DFT results

| Compound | Symmetry | Theory | Remark | Result |
|---|---|---|---|---|
| ordered RuGe0.5Si0.5 | P2_1 | PET-OMAD-S (machine-learned potential) | - | unit cell volume (8 atoms) 107.7 Å³ |
| Pd3Au2Ga2 | C2/m | HSE12s | - | unit cell volume (Z = 2) 225.1 Å³; volume per atom 16.08 Å³ |
| WVRu6 | P-6m2 | HSEsol | - | conventional cell volume 106.2 Å³; number of formula units Z 1 |
| VCr2GaB4 | Pmmm | SevenNet-l3i5 (machine-learned potential) | - | conventional cell volume (Z = 1) 72.64 Å³ |
| CsNaF2 | R-3m | DFT-PBE | - | unit cell volume (hexagonal axes) 241.4 Å³; number of formula units Z 3 |
| SiGe | P-3m1 | DFT (LDA) | - | unit cell volume 247.3 Å³; number of atoms in the cell 12 |
| Ir2CuAl | Fm-3m | DFT (r2SCAN) | - | volume of the conventional unit cell (16 atoms) 210.6 Å³; volume per atom 13.16 Å³ |
| Na5CuO2S | P4/mmm | DFT (r2SCAN) | - | conventional cell volume (9 atoms) 165.4 Å³ |
| Ba3AlN3 | P6_3/m | DFT (r2SCAN) | - | unit cell volume (14 atoms) 324.4 Å³; volume per atom 23.17 Å³ |
| KInTe2 | I4/mcm | r2SCANh | - | cell volume V 561.6 Å³; number of formula units Z 4; volume per atom 35.10 Å³ |
| ScMn2B6 | Immm | DFT-PBEsol | - | unit cell volume (Z = 2) 150.9 Å³ |
| Ni3Ga2Zn | P-3m1 | DFT (LDA) | - | conventional cell volume (Z = 1) 68.21 Å³ |
| PbZn4Se3Te2 | R3m | r2SCAN+rVV10 | - | volume of the conventional unit cell (hexagonal axes) 812.1 Å³; number of formula units Z 3 |
| low-temperature monoclinic BaBiO3 | P2_1/c | DFT (r2SCAN) | - | conventional cell volume (20 atoms) 331.4 Å³; volume per atom 16.57 Å³ |
| NaSmP2S6 | P2_1/c | DFT-PBEsol | - | cell volume V (40 atoms) 860.4 Å³; volume per atom 21.51 Å³ |
| MgCd2S2Se | Imm2 | DFT-PBEsol | - | cell volume (Z = 2) 301.0 Å³; volume per atom 25.09 Å³ |
| GaBNP | P3m1 | rev-vdW-DF2 | - | unit cell volume 53.25 Å³; number of atoms in the cell 4 |
| SnGeSi | P-3m1 | DFT-PBEsol | - | cell volume V (6 atoms) 152.3 Å³; volume per atom 25.39 Å³ |
| VCrInC | P-3m1 | DFT (r2SCAN) | - | cell volume V 107.9 Å³; number of atoms in the cell 8 |
| MnScTiO5 | P2_1/c | r2SCAN+U | - | unit-cell volume 348.8 Å³; number of formula units Z 4; volume per atom 10.90 Å³ |
| VAlC2 | P3m1 | hybrid DFT (HSE06) | doubtful: it relaxed to a cell whose proportions differ from the given one's by over 8% | cell volume V 45.61 Å³; number of formula units Z 1 |
| Zn2FeScO5 | Pm | r2SCAN+U | - | cell volume V 624.2 Å³; number of formula units Z 6; volume per atom 11.56 Å³ |
| ScTaF8 | P-1 | r2SCAN+rVV10 | - | cell volume 231.6 Å³; number of formula units Z 2 |
| Cs2Hg3S4 | Ibam | r2SCAN+rVV10 | - | unit-cell volume 1045 Å³; number of formula units Z 4 |
| NaGeOsO5 | C2/c | r2SCAN+rVV10 | - | unit cell volume (32 atoms) 382.4 Å³ |
| YHfN2 | R-3m | DFT (LDA) | - | unit-cell volume (hexagonal axes) 148.0 Å³; number of atoms in the cell 12; volume per atom 12.34 Å³ |
| CaLa2RuC4 | C2/m | DFT (r2SCAN) | - | volume of the unit cell (16 atoms) 271.0 Å³; volume per atom 16.94 Å³ |
| Sr2Pd3ZnAl4 | P-4m2 | DFT (r2SCAN) | - | conventional cell volume (10 atoms) 202.1 Å³ |
| TaSe2H | Cm | DFT (LDA) | - | unit cell volume (Z = 2) 128.9 Å³; volume per atom 16.11 Å³ |
| TaNbRu | Fmm2 | DFT-PBEsol | - | unit cell volume 194.3 Å³; number of atoms in the cell 12 |
| LaNb3O6 | R-3 | DFT (r2SCAN) | - | unit-cell volume (hexagonal axes, 60 atoms) 923.4 Å³; volume per atom 15.39 Å³ |
| Mn5Ni10In4Sb | R-3m | DFT-PBE | - | unit-cell volume (hexagonal axes) 829.8 Å³; number of atoms in the cell 60 |